Simulation summary

According to HSE06+SOC, the Hg$_{0.5}$Zn$_{0.5}$Se$_{0.5}$Te$_{0.5}$/GaSb interface on a (110) GaSb substrate (remark: this method failed a lab check: barrier for electrons) has a conduction band step from Hg$_{0.5}$Zn$_{0.5}$Se$_{0.5}$Te$_{0.5}$ to GaSb of 0.643 eV.
According to a dielectric-dependent hybrid+SOC, the NaSbO$_{3}$/PbSn$_{0.25}$Ti$_{0.75}$O$_{3}$ interface on a (001) SrTiO$_{3}$ substrate (remark: this method failed a lab check: barrier for electrons) has a conduction band step from NaSbO$_{3}$ to PbSn$_{0.25}$Ti$_{0.75}$O$_{3}$ of 1.11 eV.
According to HSE06+SOC, the InAlN (12.5% In)/InAlN (31.25% In) interface on a (0001) Mg$_{0.0625}$Zn$_{0.9375}$O substrate has a conduction band step from In$_{0.125}$Al$_{0.875}$N to In$_{0.3125}$Al$_{0.6875}$N of -0.835 eV, a calculated bandgap of In$_{0.125}$Al$_{0.875}$N of 4.147 eV and a calculated bandgap of In$_{0.3125}$Al$_{0.6875}$N of 2.948 eV.
According to HSE06+SOC, In0.25Ga0.75As/In0.5625Al0.4375P on In0.5625Al0.4375P(001) has a conduction band step from In$_{0.25}$Ga$_{0.75}$As to In$_{0.5625}$Al$_{0.4375}$P of 0.494 eV, a valence band step from In$_{0.5625}$Al$_{0.4375}$P to In$_{0.25}$Ga$_{0.75}$As of 0.775 eV, a calculated bandgap of In$_{0.25}$Ga$_{0.75}$As of 0.917 eV and a calculated bandgap of In$_{0.5625}$Al$_{0.4375}$P of 2.19 eV.
According to HSE06+SOC, the GaAs/In$_{0.0625}$Al$_{0.3125}$Ga$_{0.625}$P interface on a (110) GaAs substrate has a conduction band step from GaAs to In$_{0.0625}$Al$_{0.3125}$Ga$_{0.625}$P of 0.148 eV, a valence band step from In$_{0.0625}$Al$_{0.3125}$Ga$_{0.625}$P to GaAs of 0.527 eV, a calculated bandgap of GaAs of 1.30 eV and a calculated bandgap of In$_{0.0625}$Al$_{0.3125}$Ga$_{0.625}$P of 1.98 eV.
At the HSE06+SOC level, Al0.5Ga0.5P/GaAs0.0625P0.9375 on Al0.5Ga0.5P(001) shows a conduction band step from Al$_{0.5}$Ga$_{0.5}$P to GaAs$_{0.0625}$P$_{0.9375}$ of 0.300 eV, a valence band step from GaAs$_{0.0625}$P$_{0.9375}$ to Al$_{0.5}$Ga$_{0.5}$P of -0.352 eV, a calculated bandgap of Al$_{0.5}$Ga$_{0.5}$P of 2.233 eV and a calculated bandgap of GaAs$_{0.0625}$P$_{0.9375}$ of 2.181 eV.
At the a dielectric-dependent hybrid+SOC level, the SrSnO$_{3}$/SrTiO$_{3}$ interface on a (001) AgTaO$_{3}$ substrate (remark: this method failed a lab check: barrier for electrons) shows a conduction band step from SrSnO$_{3}$ to SrTiO$_{3}$ of -0.206 eV.
At the HSE06+SOC level, In0.6875Ga0.3125P/Al0.8125Ga0.1875As on GaAs(001) shows a conduction band step from In$_{0.6875}$Ga$_{0.3125}$P to Al$_{0.8125}$Ga$_{0.1875}$As of 0.248 eV, a valence band step from Al$_{0.8125}$Ga$_{0.1875}$As to In$_{0.6875}$Ga$_{0.3125}$P of 0.048 eV, a calculated bandgap of In$_{0.6875}$Ga$_{0.3125}$P of 1.670 eV and a calculated bandgap of Al$_{0.8125}$Ga$_{0.1875}$As of 1.967 eV.
According to HSE06+SOC, the Zn$_{0.625}$Cd$_{0.375}$S$_{0.3125}$Se$_{0.6875}$/HgZnSe (18.75% Hg) interface on a (001) GaAs substrate has a conduction band step from Zn$_{0.625}$Cd$_{0.375}$S$_{0.3125}$Se$_{0.6875}$ to Hg$_{0.1875}$Zn$_{0.8125}$Se of -0.107 eV, a valence band step from Hg$_{0.1875}$Zn$_{0.8125}$Se to Zn$_{0.625}$Cd$_{0.375}$S$_{0.3125}$Se$_{0.6875}$ of -0.257 eV, a calculated bandgap of Zn$_{0.625}$Cd$_{0.375}$S$_{0.3125}$Se$_{0.6875}$ of 2.023 eV and a calculated bandgap of Hg$_{0.1875}$Zn$_{0.8125}$Se of 1.659 eV.
At the HSE06+SOC level, the InGaAs (12.5% In)/AlGaAs (93.75% Al) interface on a (001) GaAs substrate shows a conduction band step from In$_{0.125}$Ga$_{0.875}$As to Al$_{0.9375}$Ga$_{0.0625}$As of 0.284 eV, a valence band step from Al$_{0.9375}$Ga$_{0.0625}$As to In$_{0.125}$Ga$_{0.875}$As of 0.595 eV, a calculated bandgap of In$_{0.125}$Ga$_{0.875}$As of 1.09 eV and a calculated bandgap of Al$_{0.9375}$Ga$_{0.0625}$As of 1.97 eV.
According to HSE06+SOC, the CdSTe (93.75% Te)/MgTe interface on a (110) CdTe substrate has a conduction band step from CdS$_{0.0625}$Te$_{0.9375}$ to MgTe of 1.088 eV, a valence band step from MgTe to CdS$_{0.0625}$Te$_{0.9375}$ of 0.652 eV, a calculated bandgap of CdS$_{0.0625}$Te$_{0.9375}$ of 1.151 eV and a calculated bandgap of MgTe of 2.891 eV.
At the HSE06+SOC level, the InAsP (93.75% P)/InGaAs (93.75% In) interface on a (001) InAs$_{0.5}$P$_{0.5}$ substrate shows a conduction band step from InAs$_{0.0625}$P$_{0.9375}$ to In$_{0.9375}$Ga$_{0.0625}$As of -0.435 eV, a valence band step from In$_{0.9375}$Ga$_{0.0625}$As to InAs$_{0.0625}$P$_{0.9375}$ of -0.381 eV, a calculated bandgap of InAs$_{0.0625}$P$_{0.9375}$ of 1.149 eV and a calculated bandgap of In$_{0.9375}$Ga$_{0.0625}$As of 0.332 eV.